Crystal & Symmetry & Case & Method & Remark & Thermoelectric power at room temperature and a carrier density of 1e+18 cm⁻³ [uV/K] & Thermoelectric power at room temperature and a carrier density of 1e+19 cm⁻³ [uV/K] & Thermoelectric power at room temperature and a carrier density of 1e+20 cm⁻³ [uV/K] & Thermoelectric power at room temperature and a carrier density of 1e+21 cm⁻³ [uV/K] \\
\hline
K$_2$ZnCr$_4$O$_{14}$·2H$_2$O & #2 & mobile electrons & HSE06 with spin–orbit coupling & The electrons are so heavy that they may hop rather than move in bands, which the calculation assumes & -698 & -499 & -301 & -108 \\